DFT results

Within DFT-r2SCAN, Ta3Ge2 (tantalum germanide) (P4/mbm) is found to have a magnetic moment of 0.00 μB/formula unit. Within DFT-r2SCAN, LiEuBrCl2 (Pnma) (remark: the magnetic order is undecided) is found to have a magnetic moment per formula unit of 7.0 μB.